Calculated properties

- Pd5Te(010) surface [C2/m], top layer Pd5Te, then Pd5Te: DFT (r2SCAN) work function 4.90 eV
- FeB-type YCu [Pnma], (100) surface, ending in Y over Cu: DFT (r2SCAN) work function 2.58 eV
- Au3Bi5Sb(10-10) surface [P31m], 17.6 Å thick: vdW-DF-cx work function 4.06 eV
- Sr3MgIrO6(10-11) surface [R-3c], top layer O, then SrMg: DFT (r2SCAN) work function 2.97 eV
- NbCrN [P4/nmm], (110) surface, 4.2 Å film: DFT (PBEsol) work function 3.85 eV
- CrIrNi [P21/m], (010) surface, 10.4 Å film: DFT (PBEsol) work function 5.31 eV
- YRh3(11-20) surface [P63/mmc]: DFT (r2SCAN) work function 3.89 eV
- Co5Al4Si(100) surface [P4/mmm], top layer Al4Si, then 5 Co: DFT (r2SCAN) work function 3.91 eV
- LaRu2Si2(001) surface [I4/mmm], top layer Si, then 2 Ru: DFT (r2SCAN) work function 4.95 eV
- CsCl-type ScPt(100) surface, top layer Sc, then Pt: DFT (r2SCAN) work function 3.75 eV
- CaEuAgSi3(012) surface [Fmmm]: DFT (r2SCAN) work function 3.63 eV
- B2 CoGa(110) surface [Pm-3m], top layer CoGa, then CoGa: DFT (r2SCAN) work function 4.85 eV
- Ag3Au2Sb(10-11) surface [P-62m]: r²SCAN+rVV10 work function 4.50 eV
- Nb3Te4S2 [C2/m], (20-1) surface: r²SCAN+rVV10 work function 5.18 eV
- Nb5N6(10-10) surface [P63/mcm], top layer Nb2N2, then Nb2N2: DFT (r2SCAN) work function 3.50 eV
- Sc3Zn5(001) surface [I4/mmm], top layer 2 Zn, then Sc: DFT (r2SCAN) work function 3.95 eV